formula & space group & system & method & mean isomer shift δ with respect to InSb [mm/s] \\
\hline
La4Au3Sb8 & P-4m2 & 121Sb Mössbauer spectrum & r²SCAN+rVV10 & -0.40 \\
Li$_{3}$Mg$_{5}$GeSb$_{3}$ & R3m & recoil-free γ-ray resonance absorption by antimony-121 & r²SCAN & 1.90 \\
La$_{3}$Pd$_{7}$Sb$_{4}$ & C2/m & recoil-free γ-ray resonance absorption by antimony-121 & r²SCAN & 1.62 \\
YCrSb$_{3}$ & Pbcm & recoil-free γ-ray resonance absorption by antimony-121 & r²SCAN & -0.29 \\
Sr$_{2}$Pd$_{3}$AuSb$_{4}$ & P-4m2 & recoil-free γ-ray resonance absorption by antimony-121 & r²SCAN & 0.08 \\
BaPt$_{2}$Sb$_{2}$ & P4/nmm & recoil-free γ-ray resonance absorption by antimony-121 & r²SCAN & 0.35 \\
La$_{8}$Sb$_{4}$Te$_{3}$ & C2/m & recoil-free γ-ray resonance absorption by antimony-121 & r²SCAN+rVV10 & 1.12 \\
YNbRh$_{2}$Sb$_{2}$ & Pmn2$_{1}$ & recoil-free γ-ray resonance absorption by antimony-121 & r²SCAN & 2.22 \\
Ba$_{3}$Pd$_{2}$Sb$_{4}$ & C2/m & recoil-free γ-ray resonance absorption by antimony-121 & r²SCAN+rVV10 & 0.33 \\